Co1 Fe1 Pt2 (I4/mmm, no. 139)
functional: r2SCAN
μ_0M (r2SCAN): 1.27 T
anisotropy field μ0H_A (self-consistent r2SCAN): 20.2 T
(BH)max upper limit (r2SCAN, self-consistent): 321 kJ/m³
hardness parameter κ from self-consistent r2SCAN calculations: 2.82

Co1 Fe6 Si1 (R-3m, no. 166)
functional: r2SCAN
μ_0M (r2SCAN): 2.15 T
anisotropy field μ0H_A (self-consistent r2SCAN): 1.2 T
(BH)max upper limit (r2SCAN, self-consistent): 923 kJ/m³
hardness parameter κ from self-consistent r2SCAN calculations: 0.52